Simulation summary

A (001)-oriented surface of Pb2Te3 [C2/c] was studied in r2SCAN+rVV10, where its γ_surf equals 0.37 J/m^2. Within r²SCAN, a (010)-oriented surface of K2GeH2 [P-1] is found to have a γ_surf of 0.18 J/m^2. A (0001)-oriented surface of Zr2Fe3Ge [P6_3/mmc] was studied in r²SCAN, where its γ_surf equals 2.25 J/m^2. The (10-14) surface of LiTaF6 [R-3] (ending in half a plane of F over half a plane of F and LiTaF2) was studied in r²SCAN, where its γ_surf equals 0.25 J/m^2. Within r²SCAN, the (101) surface of TiAl2 [I41/amd] (ending in Al over Al, Al and Ti) is found to have a γ_surf of 1.99 J/m^2. Within r²SCAN, a (101)-oriented surface of BeSi4S9 [P4_2/mnm] is found to have a γ_surf of 0.09 J/m^2. A (010)-oriented surface of LaY2RhPd2Sn3 [Amm2] (slab thickness = 6.5 Å) was studied in PET-OMat-S (machine-learned potential), where its γ_surf equals 1.08 J/m^2. Within r²SCAN, a (101)-oriented surface of UO3 [C2/c] is found to have a γ_surf of 0.63 J/m^2.